DFT results

Compound & Symmetry & Theory & Result \\
\hline
Mg6RhCu2 & P-3m1 & DFT-r2SCAN & unit-cell volume (9 atoms) 153.5 Å³; volume per atom 17.06 Å³ \\
Pt3Si & Pm-3m & vdW-DF-C09 & unit-cell volume 58.38 Å³; number of atoms in the cell 4; volume per atom 14.60 Å³ \\
Ag4CuAu4 & I-42m & HSEsol & cell volume 314.5 Å³; number of formula units Z 2; volume per atom 17.47 Å³ \\
CuAu-ordered Ga2AsSb & P-4m2 & MS2 & conventional cell volume 102.7 Å³; number of formula units Z 1; volume per atom 25.69 Å³ \\
Al2ZnAgCa & Imm2 & BEEF-vdW & volume of the unit cell (Z = 2) 209.9 Å³; volume per atom 20.99 Å³ \\
Ti2Sc3N4 & R-3m & DFT-HSE06 & cell volume (hexagonal axes) 315.1 Å³; number of formula units Z 3 \\
MgMn2FeC & P4/mmm & DFT-r2SCAN & unit cell volume 63.35 Å³; number of formula units Z 1 \\
Cd2ZnS3 & P-3m1 & r²SCAN+D3(BJ)-ATM & volume of the conventional unit cell (Z = 1) 111.9 Å³ \\
Ni21La2B6 & Fm-3m & DFT-r2SCAN & cell volume V 1216 Å³; number of atoms in the cell 116; volume per atom 10.48 Å³ \\
Heusler Co2MnGa & Fm-3m & DFT-r2SCAN & conventional cell volume 182.9 Å³; number of atoms in the cell 16; volume per atom 11.43 Å³ \\
Y3SbBi2 & P-3m1 & DFT (LDA) & unit cell volume (6 atoms) 173.4 Å³ \\
Bi2CaO4 & R-3m & DFT (LDA) & unit cell volume (hexagonal axes) 371.6 Å³; number of atoms in the cell 21 \\
cadmoselite (CdSe) & - & PBEsol+D3(BJ) & unit cell volume 109.5 Å³; number of formula units Z 2 \\
Al2Ca2SrAs4 & C2/m & DFT-HSE06 & unit cell volume (18 atoms) 479.0 Å³ \\
CdTi2C & R3m & HSE12 & unit-cell volume (hexagonal axes, Z = 3) 177.7 Å³ \\
1T-NbS2 & - & rVV10 & unit cell volume 59.64 Å³; number of formula units Z 1 \\
In3Rh2Ru & P4/mmm & MS-PBEl & conventional cell volume (6 atoms) 98.43 Å³; volume per atom 16.41 Å³ \\
Zn2ZrAl & P4/mmm & DFT-PBEsol & conventional cell volume 65.09 Å³; number of formula units Z 1 \\
L12 Pt3Mn & Pm-3m & DFT-r2SCAN & unit cell volume (4 atoms) 59.79 Å³ \\
HfLu2SrO6 & R-3 & DFT-HSE06 & volume of the conventional unit cell (hexagonal axes, 30 atoms) 448.6 Å³ \\
AgLi2AsSe4 & I-42m & vdW-DF-C09 & cell volume (Z = 2) 388.9 Å³; volume per atom 24.31 Å³ \\
SnTiBa2O6 & P4/mmm & CHGNet 0.3.0+D3(BJ) (machine-learned potential) & volume of the unit cell (Z = 1) 136.4 Å³; volume per atom 13.64 Å³ \\
ZrSi2C2Sn & P3m1 & PET-OMat-S (machine-learned potential) & conventional cell volume 95.54 Å³; number of formula units Z 1 \\
B5P3As2 & R3m & DFT-PBEsol & unit-cell volume (hexagonal axes) 371.5 Å³; number of atoms in the cell 30 \\